Crystal & Space group & System & Functional & Remark & Result \\
\hline
hexagonal B$_{2}$CaLaPd$_{8}$ & P6/mmm & - & r2SCAN & - & electrons per atom (filled shells, B 2p) 2.4; band centre from the Fermi level (filled shells, B 2p) -4.67 eV \\
monoclinic O$_{2}$Zr & - & Ta-for-Zr substitution & HSE06 & - & transition level above valence band (+1/0) 4.57 eV; transition level below conduction band (+1/0) 0.64 eV \\
tetragonal CuInS$_{4}$Si & I-4 & temperature: 600 K & r2SCAN & - & cubic forces at classical thermal displacements percent of harmonic 26; four phonon percent of heat carrying phonons scattering 27; tunnelling percent of conductivity 4 \\
tetragonal Ni$_{2}$Si$_{2}$Th & I4/mmm & - & r2SCAN & - & mean Bader charge (Th) 1.83 e; mean Bader charge (Ni) -0.57 e; mean Bader charge (Si) -0.34 e \\
amorphous Sn47In40Ga13 oxide & - & - & r²SCAN+rVV10 & a learned potential made the glass & harmonic heat capacity (100 K) 0.163 J/(g K); harmonic heat capacity (150 K) 0.240 J/(g K); harmonic heat capacity (200 K) 0.300 J/(g K); harmonic heat capacity (250 K) 0.345 J/(g K); harmonic heat capacity (300 K) 0.377 J/(g K); harmonic heat capacity (400 K) 0.419 J/(g K) \\
tetragonal Na$_{2}$O$_{4}$Te & I-42m & - & r2SCAN & without LO-TO splitting & highest zone-center phonon frequency 799 cm-1 \\
orthorhombic FeNb$_{8}$(001) & Fmmm & NM calculation & r2SCAN & - & surface energy 2.3 J/m2 \\
orthorhombic CrPd$_{2}$Pt$_{8}$W & Fmmm & - & MACE-MPA-0 (machine-learned potential) & - & formation energy -0.2 eV/atom \\
amorphous silicon-nitrogen-oxygen (40 at.% Si, 40 at.% N and 20 at.% O) & - & Fe-for-Si substitution, site-averaged & HSE06 & this method failed its lab check in oxides; a learned potential made the glass & effective correlation energy U (charge -1) 2.29 eV \\
orthorhombic HfPTa$_{2}$ & Cmcm & - & r2SCAN & - & permittivity at 633 nm (ε1) 3.8; permittivity at 633 nm (ε2) 22 \\
monoclinic AgGaOS & P2$_{1}$/c & - & r2SCAN & - & onset of strong absorption (10 per μm) 3.223 eV; reflectance at 589 nm 18.41 %; refractive index at 589 nm 2.490; extinction coefficient at 589 nm 0.162; refractive index at 193 nm 2.094; extinction coefficient at 193 nm 1.644 \\
LiCuMgS2 & Pccm & - & r2SCAN & - & formation energy -1.1 eV/atom \\
monoclinic FLuO$_{3}$Se & P2$_{1}$/m & Cl-for-O substitution, 2e Wyckoff site, (x, y, z) = (0.08, 0.25, 0.47) & r²SCAN with HSE06 band edges & - & unpaired electrons (charge +1) 0.00; unpaired electrons (charge 0) 1; unpaired electrons (charge -1) 0.00 \\
C12H12FN5O3 & P-1 & - & r²SCAN+rVV10 & - & nearest neighbours (C–C) 1.38 Å \\
tetragonal Bi$_{2}$Ti$_{5}$Zn & I4/mcm & - & r2SCAN & - & largest spin moment within a sphere 0.55 μB \\
spinel Ga$_{2}$O$_{4}$Zn & Fd-3m & start: HSE06 & G₀W₀@HSE06 (with r²SCAN's spin-orbit coupling added) & - & least direct gap by G0W0 from HSE06 with spin-orbit coupling 5.67 eV; excess of the least direct gap over the band gap by G0W0 from HSE06 with spin-orbit coupling 0.21 eV \\
triclinic C$_{19}$H$_{11}$Br$_{2}$NO & P-1 & - & r²SCAN+rVV10 shifted to the HSE06 gap & - & refractive index at long wavelengths 1.90; electronic permittivity 3.63; refractive index at 589 nm 1.98; birefringence at long wavelengths 0.436; birefringence at 589 nm 0.512; Abbe number 14 \\
triclinic O$_{7}$V$_{2}$Zn$_{2}$ & P-1 & - & GW (G₀W₀@r²SCAN) & - & calculated band gap 4.0 eV \\
rhombohedral Ba$_{2}$GaO$_{6}$W & R-3m & - & r²SCAN+U & - & calculated least direct gap 1.30 eV; calculated band gap with spin-orbit coupling 1.16 eV \\
tetragonal CoIr$_{2}$Ru(100) & I4/mmm & thickness t = 5.6 Å & MACE-MPA-0 (machine-learned potential) & - & surface energy 2.8 J/m2 \\
triclinic F$_{2}$O$_{7}$Te$_{2}$V$_{2}$ & P-1 & - & r²SCAN+U+rVV10 & - & rms displacement at 298 K (O, a) 0.111 Å; rms displacement at 298 K (O, b) 0.148 Å; rms displacement at 298 K (O, c) 0.107 Å; rms displacement at 298 K (F, a) 0.099 Å; rms displacement at 298 K (F, b) 0.114 Å; rms displacement at 298 K (F, c) 0.119 Å \\
tetragonal HfMgZr$_{2}$ & P4/mmm & - & r2SCAN & - & absorption of a small sphere in water (400 to 700 nm) 15 μm²/μm³; absorption of a small sphere in water (700 to 1350 nm) 4.0 μm²/μm³ \\
tetragonal In$_{5}$IrZr & P4/mmm & - & PBEsol & - & elastic constant C33 147.5 GPa; elastic constant C44 37.77 GPa; Poisson's ratio (Hill average) 0.326; longitudinal speed of sound in a polycrystal 3.977 km/s; transverse speed of sound in a polycrystal 2.019 km/s; elastic Debye temperature 242.7 K \\
orthorhombic Cl$_{5}$K$_{2}$OTc & Pnma & - & HSE06 & - & calculated band gap 2.3 eV \\
monoclinic As$_{4}$S$_{3}$Sc$_{8}$ & C2/m & - & r2SCAN & - & colour CIELAB (L*) 62; colour CIELAB (a*) -5; colour CIELAB (b*) -3; colour CIELAB (C*) 6 \\
orthorhombic AlGeSr$_{2}$ & Amm2 & - & r2SCAN & - & resistivity times mean free path along worst axis 214 ×10⁻¹⁶ Ω m² \\
triclinic Cl$_{11}$KNb$_{2}$ & P-1 & - & r²SCAN+rVV10 & - & electron mass (at 18° from [110]) 1.3 m_e; electron mass (at 19° from [1−10]) 1.7 m_e \\
hexagonal Al$_{3}$Co$_{2}$Y & P6/mmm & - & r2SCAN & - & largest spin moment within a sphere 0.79 μB; best other order less best altermagnet -25 meV per magnetic atom \\
orthorhombic RhSbY$_{2}$ & Amm2 & - & r2SCAN & - & mean Bader basin volume (Y) 16.5 Å³; mean Bader basin volume (Rh) 30.6 Å³; mean Bader basin volume (Sb) 33.6 Å³ \\
orthorhombic GeO$_{8}$SiSn$_{2}$ & Imm2 & - & mBEEF & doubtful: it includes the strain energy of another functional's geometry & formation energy -2.0 eV/atom \\
tetragonal Al$_{4}$GeSb$_{2}$Te & I-42m & - & Boltzmann equation in r²SCAN+rVV10 & - & share of the lattice thermal conductivity that is tunnelling between modes at 300 K by the Boltzmann equation in r2SCAN 0.33 %; ratio of the best direction's lattice thermal conductivity to the worst's at 300 K by the Boltzmann equation in r2SCAN 1.06; lattice thermal conductivity in its worst direction at 300 K by the Boltzmann equation in r2SCAN 27.08 W/(m K); mean width of the phonons, as a share of their frequency, at 300 K by the Boltzmann equation in r2SCAN 0.49 %; mean lattice thermal conductivity in r2SCAN with dispersion forces at 300 K 28.24 W/(m K) \\
Mg6SnO8 & Fm-3m & - & r2SCAN & - & electron Frohlich coupling 1.73; electron polaron binding 146 meV; electron polaron mass 0.51 m_e; hole Frohlich coupling 5.02; hole polaron binding 445 meV; mean longitudinal polar phonon 82 meV \\